Computed values

| compound | space group | system | method | remark | result |
|---|---|---|---|---|---|
| beta-Ca₂SiO₄ | - | N_O defect, site 4e at 0.33 0.75 0.31 | r2SCAN with HSE06 band edges | - | transition level above valence band (+2/+1) 0.93 eV; transition level below conduction band (+2/+1) 5.71 eV; transition level above valence band (+1/0) 1.16 eV; transition level below conduction band (+1/0) 5.48 eV; transition level above valence band (0/-1) 2.52 eV; transition level below conduction band (0/-1) 4.12 eV |
| Ga₄SnSb₂Se | No. 121 | Hᵢ defect | HSE06 | - | transition level above valence band (+1/0) 0.67 eV; transition level below conduction band (+1/0) 0.00 eV |
| Cd₂SnSiP₄ | No. 82 | V_Si defect | r2SCAN with HSE06 band edges | - | transition level above valence band (-1/-2) 1.74 eV; transition level below conduction band (-1/-2) 0.22 eV |
| MgMoN2 | P63/mmc | Al on Mg's site | HSE06 | further charges may be stable | transition level above valence band (+1/0) 1.20 eV; transition level below conduction band (+1/0) 0.04 eV |
| alpha-Zn₂V₂O₇ | - | Pm_Zn defect | r2SCAN with HSE06 band edges | further charges may be stable; 4f levels left out | transition level above valence band (+1/0) 2.99 eV; transition level below conduction band (+1/0) 1.04 eV |
| C₁₉H₂₀O | No. 36 | F_O defect | r2SCAN+rVV10 with HSE06 band edges | - | transition level above valence band (+1/0) 0.88 eV; transition level below conduction band (+1/0) 3.50 eV |
| Ca₂Pt₃O₈ | No. 166 | Caᵢ defect | r2SCAN with HSE06 band edges | further charges may be stable | transition level above valence band (+2/0) 1.53 eV; transition level below conduction band (+2/0) 1.39 eV |
| Te₂SeO₇ | No. 31 | F_O defect, site 2a at 0 0.1 0.13 | HSE06 | - | transition level above valence band (+1/-1) 1.64 eV; transition level below conduction band (+1/-1) 2.91 eV |
| Sr2Bi2O5 | P21/m | O vacancy, site 4f at 0.17 0.51 0.41 | DD-RSH-CAM | further charges may be stable | transition level above valence band (+2/+1) 2.15 eV; transition level below conduction band (+2/+1) 1.92 eV; transition level above valence band (+1/0) 2.61 eV; transition level below conduction band (+1/0) 1.46 eV |
| chalcopyrite CdGeP2 | I-42d | Ge on Cd's site | r2SCAN with HSE06 band edges | - | transition level above valence band (+2/+1) 0.74 eV; transition level below conduction band (+2/+1) 0.93 eV; transition level above valence band (+1/0) 1.00 eV; transition level below conduction band (+1/0) 0.67 eV |
| m-HfO₂ | - | (Sc_Hf + Ti_Hf) complex | r2SCAN | - | transition level above valence band (-1/-2) 3.61 eV; transition level above valence band (-2/-3) 4.60 eV |
| rutile SnO₂ | - | (In_Sn + Sb_Sn) complex | PBE0 | - | transition level above valence band (+1/0) 0.65 eV |
| ordered Hf₀.₅Zr₀.₅O₂ | No. 7 | (Ga_Hf + Ta_Hf) complex, an ordered alloy | PBE0 | the host may rearrange around Ga_Hf–Ta_Hf(+2) | transition level above valence band (+2/+1) 0.78 eV |
| Ba₂MgGa₂P₄ | No. 12 | Mg_Ga defect | r2SCAN with HSE06 band edges | - | transition level above valence band (+1/-1) 0.58 eV; transition level below conduction band (+1/-1) 0.33 eV |
| RuAsTe | No. 14 | F_Te defect | r2SCAN with HSE06 band edges | further charges may be stable | transition level above valence band (+1/0) 1.35 eV; transition level below conduction band (+1/0) 0.29 eV; transition level above valence band (0/-1) 1.46 eV; transition level below conduction band (0/-1) 0.18 eV |
| MgCdSi₂P₄ | No. 82 | V_P defect | DD-RSH-CAM | - | transition level above valence band (+3/+2) 0.40 eV; transition level below conduction band (+3/+2) 1.80 eV; transition level above valence band (+2/+1) 0.41 eV; transition level below conduction band (+2/+1) 1.80 eV; transition level above valence band (+1/0) 1.09 eV; transition level below conduction band (+1/0) 1.12 eV |